First-principles data

Formula; Space group; Functional; Volume of the conventional unit cell [Å³]; Number of atoms in the cell; Volume per atom [Å³]
AgPd2Bi; P4/mmm; PET-MAD-S 1.6 (machine-learned potential); 74.20; 4; 18.55